Computed values

r²SCAN+rVV10 gives the Ir(111)/rutile-structured TiO2(100) interface (remark: this method failed a lab check: a work of adhesion's change between two substrates) a reversible work per unit area to separate the interface into two free surfaces of 0.950 J/m^2, an adhesion work (no more than twice the surface energy of the metal) of 0.954 J/m^2 and an angle of contact of 132 deg. r²SCAN+rVV10 with HSE06 band edges gives a fluorine dopant on a tellurium site in Mg2TeSe [No. 8] (site 2a at 0.43 0 0.8) a zero-phonon line energy E_ZPL for capture of a hole by the defect with charge 0 of 2.29 eV, a dFC (hole capture, initial charge state 0) of 1.17 eV, an average phonon energy for hole capture in charge state 0 of 22 meV, a lower limit of the Huang-Rhys parameter for hole capture at q = 0 of 53.9, a classical barrier height Eb for nonradiative h⁺ capture at q = 0 of 0.26 eV and a luminescence band maximum for radiative capture of a hole by the defect with charge 0 of 1.12 eV. HSE06 hybrid DFT predicts that La on Hf's site next to Y on Zr's site in HfZrO4 [Pc] (an ordered alloy) (remark: the host may rearrange around La_Hf–Y_Zr(+2)) has a net magnetic moment of the defect with charge +2 of 2 μB. r²SCAN+rVV10 gives a Ni3S2(21-31)/RbDyS2(10-14) junction (remark: this method failed a lab check: work of separation) a work per unit area to separate the interface into two free surfaces of 0.80 J/m^2. r2SCAN meta-GGA predicts that SrRh2Si [No. 194] has a Drude plasma energy ħΩ_p of 3.19 eV, a square root of the mean-square Fermi velocity of 4.33 ×10⁵ m/s, a product of resistivity and mean free path of 22.6 ×10⁻¹⁶ Ω m², a lowest free-carrier plasma energy of 2.58 eV, a plasma frequency along the direction where it is highest of 4.15 eV and a resistivity × MFP along the best axis of 13.9 ×10⁻¹⁶ Ω m². r2SCAN meta-GGA gives Ti6TaNb2 [Ibam] a C_abs/V of a small sphere in water (400–700 nm) of 11 μm²/μm³ and a C_abs/V of a small sphere in water (700–1350 nm) of 3.5 μm²/μm³. r2SCAN meta-GGA gives TiGe [No. 62] a magnetization M of 0.00 μB/atom. r²SCAN+rVV10 predicts that Rb4In2S5 [No. 2] has an average volume per atom of 31.1 A^3/atom.